SrCaTi2O6 (Cmmm, #65) by rigid-ion Morse (force field) => unit-cell volume 234.3 Å³, number of formula units Z 2, volume per atom 11.71 Å³
Rb4ZrO4 (P-421c, #114) by r2SCAN => unit-cell volume 401.4 Å³, number of formula units Z 2
RbLi2As (R-3m, #166) by r2SCAN => unit-cell volume (hexagonal axes) 304.5 Å³, number of formula units Z 3
Ti3NbAl2N2 (P3m1, #156) by PBEsol => unit-cell volume 105.1 Å³, number of formula units Z 1